formula, symmetry, method, remark, result
VCoAs, "Pnma, no. 62", r2SCAN, -, magnetic moment 0.00 μB per formula unit
Y8CoAl7W8O48, "P1, no. 1", r2SCAN+rVV10, -, total magnetic moment per formula unit 0.00 μB
FeNi3, "P4/mmm, no. 123", r2SCAN, -, magnetic moment 4.97 μB per formula unit
EuNi4Ge2, "P42/mnm, no. 136", PBE+U, another spin order may be lower, net magnetic moment per formula unit 7.17 μB
K2CuFeH6, "P4/mmm, no. 123", PBEsol, another spin order may be lower, magnetic moment 1.73 μB/formula unit
SrPt2Al, R-3m, PBEsol, -, magnetic moment 0.00 μB/formula unit
MgMnIn4Se8, "R3m, no. 160", r2SCAN, other calculations of this phase find no net moment, magnetic moment per formula unit 4.98 μB
C22H18CuN2O18Yb2, "P-1, no. 2", r2SCAN+rVV10, -, total spin moment 1.00 μB/formula unit
Co3TlInO8, "Cm, no. 8", LDA, doubtful: the smearing may have much effect on the result; another spin order may be lower, total spin moment 1.0 μB per formula unit
Na2LaBiTe4, "P2/m, no. 10", HSE06+D3, -, total magnetic moment per formula unit 0.00 μB
AlCrRhO6, "P42nm, no. 102", r2SCAN, -, net magnetic moment 0.00 μB/formula unit
Ce2VCdAs2O2, "P-4m2, no. 115", r2SCAN, -, net magnetic moment 5.00 μB/formula unit